First-principles data

formula & space group & system & theory & remark & result \\
\hline
LaCoAl$_{6}$ & P4/mmm & - & r2SCAN+rVV10 & - & mean density of states in a window of roughly ±0.2 eV centred on E$_{F}$ 0.394 states/eV per atom \\
Cr$_{6}$O$_{11}$ & P$\bar{1}$ & - & r2SCAN+U & - & maximum magnetic moment on an individual atom 2.17 Bohr magnetons; magnetic polarization J 1.00 T; absolute spin polarisation at the Fermi level 100 %; energy gain of the FM state over the most stable alternative spin configuration 21 meV per magnetic atom \\
LiPd(IO3)4 & P-1 & - & r2SCAN+rVV10 & - & nearest-neighbour I–O distance 1.80 Å; nearest-neighbour Pd–O distance 2.01 Å; nearest-neighbour Li–O distance 2.04 Å \\
rock-salt promethium mononitride & - & - & DFT (r2SCAN) & - & ρ 7.95 g cm⁻³; energy above the lowest-energy combination of other phases -279 meV per atom \\
AgBi(SeO4)2 & I-4 & - & DFT (r2SCAN) & - & in-plane (ab) hole effective mass 2.5 m_e; c-axis hole effective mass 27 m_e \\
CuAg$_{3}$Zn$_{2}$Si$_{2}$S$_{8}$ & P1 & ε_[010] = -2%, uniaxial & DFT-PBEsol & - & calculated energy gap 1.26 eV \\
BaAcAg$_{4}$ & P6/mmm & - & DFT (r2SCAN) & - & density of electronic states at ε$_{F}$ 0.62 per eV per atom \\
Li$_{4}$Ca(BO$_{3}$)$_{2}$ & Pnnm & antisite Li on the Ca sublattice & r2SCAN with HSE06 band edges & further charges may be stable & ZPL energy for electron capture by the 0 charge state 4.83 eV; relaxation energy E$_{rel}$ (electron capture, initial charge 0) 1.51 eV; mean energy of the phonons coupled to electron capture by a center of charge 0 92 meV; Huang–Rhys factor (lower bound) for electron capture in the 0 charge state 16.4; classical ΔE$_{b}$ for nonradiative electron capture at charge 0 1.82 eV; E$_{em}$ (radiative e⁻ capture, initial charge 0) 3.31 eV \\
β-gold monoselenide & - & uniaxial ε_[001] = +1.5%, ε$_{⊥}$ = 0 & HSE06+D3(BJ) & - & energy relative to the unstrained structure 0.885 meV per atom; uniaxial tensile stress (negative in compression) 0.898 GPa \\
V$_{2}$Ni$_{9}$Ge & P4/mmm & - & r2SCAN+SOC & - & orbital contribution to the V magnetic moment with spins oriented along the c axis -0.011 Bohr magnetons; local orbital moment on V for spin quantisation along the a axis -0.009 Bohr magnetons \\
MgZn$_{2}$Se$_{3}$ & Cc & Li substituting for Zn, lattice site 4a (0.0 0.25 0.5), growth environment most favourable for its incorporation & r2SCAN with HSE06 band edges & further charges may be stable & defect formation energy at mid-gap 0.08 eV \\
In3HfI7 & Cm & - & r2SCAN+rVV10 & - & energy above the ground-state hull 66 meV per atom; E$_{coh}$ 2.96 eV per atom; ρ 5.15 g cm⁻³; E$_{form}$ (SOC) -0.686 eV per atom \\
SbSe$_{2}$ & P$\bar{3}$m1 & - & r2SCAN+D3(BJ) & - & mean atomic volume 26.4 Å^3/atom \\
Mg$_{3}$NiCu$_{2}$ & Cmmm & - & DFT (r2SCAN) & - & L* value 87; CIELAB a* (+ red, − green) -3; color parameter b* -3; CIELAB chroma C* 4 \\
HgBeSe$_{2}$ & I$\bar{4}$2d & - & DFT (r2SCAN) & - & u$_{rms}$,∥c(Hg, 298 K) 0.160 Å; root-mean-square displacement of mercury perpendicular to the c axis at 298 K 0.136 Å; u$_{rms}$,∥c(Be, 298 K) 0.107 Å; root-mean-square displacement of beryllium perpendicular to the c axis at 298 K 0.107 Å; u$_{rms}$,∥c(Se, 298 K) 0.103 Å; root-mean-square displacement of selenium perpendicular to the c axis at 298 K 0.096 Å \\
TlCuTiSe3 & P21/m & on the lattice of TlCuTiTe3 & hybrid DFT (HSE06) & - & calculated energy gap 1.11 eV \\